First-principles data

Formula & Symmetry & Theory & Remark & Result \\
\hline
Na4TeO5 & C2/c, monoclinic & PBE & - & unit cell volume 541.6 Å³; number of atoms in the cell 40 \\
antiperovskite Co3SnC & - & r2SCAN & doubtful & conventional cell volume 56.04 Å³; number of formula units Z 1; volume per atom 11.21 Å³ \\
ordered Mg0.5Cd0.5Te0.75Se0.25 & Cm, monoclinic & r²SCAN+rVV10 & - & cell volume (16 atoms) 513.6 Å³; volume per atom 32.10 Å³ \\
V3Cr3As2 & R32, rhombohedral & r2SCAN & - & conventional cell volume (hexagonal axes) 296.9 Å³; number of formula units Z 3 \\
RuIrAg3Al5 & Cm & HSE06 & - & volume of the unit cell 335.8 Å³; number of atoms in the cell 20; volume per atom 16.79 Å³ \\
Rb2GeF4Br2 & I4/mmm, tetragonal & SevenNet-0 (machine-learned potential) & - & unit-cell volume (Z = 2) 468.0 Å³; volume per atom 26.00 Å³ \\
SrSc2S2Se2 & Cccm, orthorhombic & r2SCAN & - & cell volume V 779.7 Å³; number of atoms in the cell 28; volume per atom 27.85 Å³ \\
InGaSb2 & C2 & PET-OMAD-S (machine-learned potential) & - & unit cell volume (8 atoms) 252.1 Å³; volume per atom 31.51 Å³ \\
ordered In0.25Al0.75P & I-42m, tetragonal & PET-OMat-S+D3(BJ) (machine-learned potential) & - & volume of the conventional unit cell 342.5 Å³; number of atoms in the cell 16 \\
In2Ga2AlAs5 & R3m, rhombohedral & LDA & - & unit cell volume (hexagonal axes) 731.1 Å³; number of formula units Z 3 \\
TaV3Cu2 & C2/m, monoclinic & r2SCAN & - & volume of the conventional unit cell (Z = 4) 325.4 Å³ \\
Ba4H4At3I & I4mm & PBEsol & - & unit cell volume (24 atoms) 684.8 Å³ \\
ordered In0.75Ga0.25As & Cm, monoclinic & PBE & - & volume of the conventional unit cell 449.4 Å³; number of atoms in the cell 16 \\
CaAu2O4 & I4_1/a, tetragonal & PBEsol & - & unit cell volume 359.2 Å³; number of atoms in the cell 28 \\
FePtGa2 & P4/mmm, tetragonal & SevenNet-l3i5 (machine-learned potential) & - & cell volume 53.79 Å³; number of atoms in the cell 4 \\
Ca2Y3Se6 & C2/m, monoclinic & r²SCAN+rVV10 & - & volume of the conventional unit cell 583.9 Å³; number of formula units Z 2 \\